With r²SCAN+rVV10, we obtain for C32H28N6NiO4 in P-1 a volume of 9.4 Å³/atom.
Calculations on La4As3Se in Pmmm with r²SCAN+rVV10 yield a volume of 29.1 Å³/atom.
Calculations on Eu5Si3 in I4/mcm with r2SCAN yield a volume of 28.2 Å³/atom.
With r2SCAN, we obtain for La4Ag2InGa in R-3m a volume of 28.5 Å³/atom.